Calculated properties

When Pd2Al with lead occupying 4 out of 8 aluminum sites is calculated with DFT (r2SCAN), the volume change vs. the unreacted elements is -8.68 %, the formation energy (E_form) is -0.534 eV/atom and the energy relative to competing phases is 0.040 eV/atom. When NiAl3 with bismuth occupying 7 out of 24 aluminum sites is calculated with DFT (r2SCAN) (remark: it fails the test of stability), the volume change vs. the unreacted elements is -4.30 %, the formation energy (E_form) is -0.1448 eV/atom and the energy relative to competing phases is 0.2612 eV/atom. We ran DFT (r2SCAN) on the NiGa5 crystal and found that its volume change vs. the unreacted elements is -11.26 %, its formation energy (E_form) is -88.50 kJ/mol, its energy relative to competing phases is 14.52 kJ/mol, its modulus of elasticity is 136.400 GPa, its bulk elastic modulus is 91.3 GPa and its modulus of elasticity in shear is 54.5 GPa. When the CoZn13 crystal is calculated with DFT (r2SCAN), the volume change vs. the unreacted elements is -2.44 %, the formation energy (E_form) is -65.9 kJ/mol, the energy relative to competing phases is -22.1 kJ/mol, the modulus of elasticity is 123.500 GPa, the bulk elastic modulus is 103.2 GPa and the modulus of elasticity in shear is 47.5 GPa. When the Cu3Al crystal is calculated with DFT (r2SCAN), the volume change vs. the unreacted elements is -4.10 %, the formation energy (E_form) is -77.92 kJ/mol and the energy relative to competing phases is -5.88 kJ/mol. We ran DFT (r2SCAN) on FeZn13 and found that its volume change vs. the unreacted elements is -1.12 %, its formation energy (E_form) is -12.77 kJ/mol, its energy relative to competing phases is -12.7 kJ/mol, its modulus of elasticity is 89.7 GPa, its bulk elastic modulus is 87 GPa and its modulus of elasticity in shear is 34 GPa. We ran DFT (r2SCAN) on CuSn with palladium occupying 2 out of 10 copper sites and found that its volume change vs. the unreacted elements is -4.77 %, its formation energy (E_form) is -0.160 eV/atom and its energy relative to competing phases is -0.0025 eV/atom. When Pt8Al21 with cobalt occupying 8 out of 16 platinum sites is calculated with DFT (r2SCAN), the volume change vs. the unreacted elements is -4.27 %, the formation energy (E_form) is -0.6003 eV/atom and the energy relative to competing phases is 0.0074 eV/atom. We ran DFT (r2SCAN) on Au8Al3 with indium occupying 4 out of 12 aluminum sites and found that its volume change vs. the unreacted elements is -3.30 %, its formation energy (E_form) is -0.229 eV/atom and its energy relative to competing phases is 0.0064 eV/atom. When NiGa5 with Co on 1 of 4 Ni sites and In on 6 of 20 Ga sites is calculated with DFT (r2SCAN), the volume change vs. the unreacted elements is -10.0 %, the formation energy (E_form) is -0.0934 eV/atom and the energy relative to competing phases is 0.073 eV/atom. We ran DFT (r2SCAN) on NiSb with zinc occupying 4 out of 10 nickel sites and lead occupying 2 out of 10 antimony sites (remark: it fails the test of stability) and found that its volume change vs. the unreacted elements is -10.77 %, its formation energy (E_form) is -0.1217 eV/atom and its energy relative to competing phases is 0.0625 eV/atom. When CuGa2 with zinc occupying 7 out of 14 gallium sites is calculated with DFT (r2SCAN) (remark: it fails the test of stability), the volume change vs. the unreacted elements is -3.12 %, the formation energy (E_form) is -0.0306 eV/atom and the energy relative to competing phases is 0.066 eV/atom. When AuSn2 with copper occupying 3 out of 8 gold sites is calculated with DFT (r2SCAN), the volume change vs. the unreacted elements is 0.417 %, the formation energy (E_form) is -0.0899 eV/atom and the energy relative to competing phases is 0.030 eV/atom. When Cu3Sn with zinc occupying 4 out of 10 tin sites is calculated with DFT (r2SCAN), the volume change vs. the unreacted elements is -6.76 %, the formation energy (E_form) is -0.0219 eV/atom and the energy relative to competing phases is 0.016 eV/atom. When Ag3Sn with gold occupying 4 out of 18 silver sites and antimony occupying 2 out of 6 tin sites is calculated with DFT (r2SCAN), the volume change vs. the unreacted elements is -5.86 %, the formation energy (E_form) is -0.0163 eV/atom and the energy relative to competing phases is 0.048 eV/atom. We ran DFT (r2SCAN) on AuSn with Ni on 1 of 10 Au sites and found that its volume change vs. the unreacted elements is 0.495 %, its formation energy (E_form) is -0.195 eV/atom and its energy relative to competing phases is 0.0062 eV/atom. When PdSn4 with nickel occupying 1 out of 4 palladium sites is calculated with DFT (r2SCAN), the volume change vs. the unreacted elements is -4.17 %, the formation energy (E_form) is -0.212 eV/atom and the energy relative to competing phases is 0.0054 eV/atom. We ran DFT (r2SCAN) on AuIn2 with tin occupying 4 out of 14 indium sites and found that its volume change vs. the unreacted elements is 2.02 %, its formation energy (E_form) is -0.2690 eV/atom and its energy relative to competing phases is 0.0029 eV/atom. We ran DFT (r2SCAN) on AuSn2 with silver occupying 3 out of 8 gold sites and aluminum occupying 5 out of 16 tin sites (remark: it fails the test of stability) and found that its volume change vs. the unreacted elements is 4.64 %, its formation energy (E_form) is -0.0676 eV/atom and its energy relative to competing phases is 0.13 eV/atom. We ran DFT (r2SCAN) on Au3In with tin occupying 3 out of 6 indium sites and found that its volume change vs. the unreacted elements is -5.99 %, its formation energy (E_form) is -0.0866 eV/atom and its energy relative to competing phases is 0.033 eV/atom. We ran DFT (r2SCAN) on Cu6Sn5 with Ni on 6 of 12 Cu sites and found that its volume change vs. the unreacted elements is -9.56 %, its formation energy (E_form) is -0.188 eV/atom and its energy relative to competing phases is -0.021 eV/atom. When Ag3In with copper occupying 2 out of 15 silver sites and aluminum occupying 2 out of 5 indium sites is calculated with DFT (r2SCAN), the volume change vs. the unreacted elements is -4.61 %, the formation energy (E_form) is -0.0282 eV/atom and the energy relative to competing phases is 0.047 eV/atom. When PdAl2 with Fe on 1 of 7 Pd sites is calculated with DFT (r2SCAN), the volume change vs. the unreacted elements is 9.96 %, the formation energy (E_form) is -0.5422 eV/atom and the energy relative to competing phases is 0.0777 eV/atom. We ran DFT (r2SCAN) on Ni13Ga9 with silver occupying 1 out of 13 nickel sites and found that its volume change vs. the unreacted elements is -14.2 %, its formation energy (E_form) is -0.325 eV/atom and its energy relative to competing phases is 0.038 eV/atom. When Ag3Sn with Zn on 4 of 18 Ag sites and Ga on 1 of 6 Sn sites is calculated with DFT (r2SCAN), the volume change vs. the unreacted elements is -4.31 %, the formation energy (E_form) is 0.0212 eV/atom and the energy relative to competing phases is 0.039 eV/atom. When Pt3Al with cobalt occupying 7 out of 24 platinum sites and bismuth occupying 4 out of 8 aluminum sites is calculated with DFT (r2SCAN) (remark: it fails the test of stability), the volume change vs. the unreacted elements is -9.80 %, the formation energy (E_form) is -0.2861 eV/atom and the energy relative to competing phases is 0.1713 eV/atom. When CuAl with cobalt occupying 2 out of 10 copper sites is calculated with DFT (r2SCAN), the volume change vs. the unreacted elements is -1.70 %, the formation energy (E_form) is -0.280 eV/atom and the energy relative to competing phases is 0.020 eV/atom. When the NiBi3 crystal is calculated with DFT (r2SCAN), the volume change vs. the unreacted elements is -8.64 %, the formation energy (E_form) is 10.00 kJ/mol, the energy relative to competing phases is 10.0 kJ/mol, the modulus of elasticity is 25.3 GPa, the bulk elastic modulus is 22 GPa and the modulus of elasticity in shear is 10 GPa. We ran DFT (r2SCAN) on Ni3Sn2 with silver occupying 4 out of 12 nickel sites and lead occupying 2 out of 8 tin sites (remark: it fails the test of stability) and found that its volume change vs. the unreacted elements is -10.15 %, its formation energy (E_form) is -0.0675 eV/atom and its energy relative to competing phases is 0.1199 eV/atom. When Ni3Al with cobalt occupying 2 out of 15 nickel sites and bismuth occupying 2 out of 5 aluminum sites is calculated with DFT (r2SCAN) (remark: it fails the test of stability), the volume change vs. the unreacted elements is -13.7 %, the formation energy (E_form) is -0.1014 eV/atom and the energy relative to competing phases is 0.16 eV/atom. We ran DFT (r2SCAN) on Au2Al with Pt on 8 of 16 Au sites and Sn on 4 of 8 Al sites (remark: it fails the test of stability) and found that its volume change vs. the unreacted elements is -5.86 %, its formation energy (E_form) is -0.3861 eV/atom and its energy relative to competing phases is 0.2072 eV/atom. We ran DFT (r2SCAN) on Ag3Sn with palladium occupying 9 out of 18 silver sites and gallium occupying 2 out of 6 tin sites (remark: it fails the test of stability) and found that its volume change vs. the unreacted elements is -8.54 %, its formation energy (E_form) is -0.310 eV/atom and its energy relative to competing phases is 0.069 eV/atom.